Task: estimate the r2SCAN0 result for Ba7 Br48 Ca16 Cd1 (Cm).
Answer: theoretical band gap 5.31 eV